Simulation summary

| Compound | Space group | Functional | Net magnetic moment per formula unit [μB] |
|---|---|---|---|
| CaAlGe | No. 189 | r²SCAN | 0.00 |
| Cu16Cd8Sn7RuTe16S16 | No. 42 | r2SCAN+rVV10 | 0.00 |
| alpha-Pt2Si | - | r²SCAN | 0.00 |
| BaCuFeS3 | Ama2 | r²SCAN | 0.00 |